According to r2SCAN meta-GGA, YAu2(SO4)4 [No. 12] has a mean phonon frequency (Y) of 150 cm-1, a mean phonon frequency (Au) of 129 cm-1, a mean phonon frequency (S) of 675 cm-1 and a mean phonon frequency (O) of 522 cm-1. According to HSE06 hybrid DFT, Hg2ReO5 [No. 2] has a theoretical band gap of 2.40 eV.